AlTiBr<sub>2</sub>Cl<sub>4</sub> (space group P-1, #2) was studied in r²SCAN (remark: doubtful: the cells may differ in a second way, such as a distortion that only some of them made, so their differences needn't come from the stated change), where its ΔE<sub>mix</sub> vs. R-3 TiAlBr<sub>6</sub> and R-3 TiAlCl<sub>6</sub> equals -7.248 meV per atom.